With DFT-HSE06, we obtain for SrBa3Ra2Se6 in Cm a calculated band gap of 2.91 eV. Calculations on Be4CdS3Te2 in Imm2 with LAK yield a calculated band gap of 1.42 eV. With DFT-r2SCAN, we obtain for Rh2Co3Ca2B4 in Fmmm a calculated band gap of 0.00 eV. With DFT-HSE06, we obtain for RbAgNpS3 in Cmcm a calculated band gap of 2.02 eV. With AM05, we obtain for Au5PtCoFe in Pmm2 a calculated band gap of 0.00 eV. Calculations on chalcopyrite FeAgSe2 with DFT-HSE06 yield a calculated band gap of 1.69 eV. As measured, FeAgSe2 (I-42d) has a band gap of 0.23 eV (chalcopyrite). With DFT-HSE06, we obtain for Al4Co3 in I4/mmm ((001)-plane biaxial strain: +1.5%) a calculated band gap of 0.00 eV. With DFT-HSE06, we obtain for AgCs3F5 in P4/mbm a calculated band gap of 2.97 eV.